1. Gd-211 (CuGd2BaO5): HSE06 hybrid DFT conventional cell volume 509.0 Å³, number of atoms in the cell 36, volume per atom 14.14 Å³
2. AlInZn3Se5S in R3: DFT (PBEsol) conventional cell volume (hexagonal axes) 772.8 Å³, number of formula units Z 3, volume per atom 23.42 Å³
3. Li2Te (lithium telluride) in P6_3/mmc: r2SCAN+rVV10 volume of the conventional unit cell 136.9 Å³, number of formula units Z 2, volume per atom 22.81 Å³
4. L12 Ni3Mn: r2SCAN meta-GGA unit cell volume 44.67 Å³, number of formula units Z 1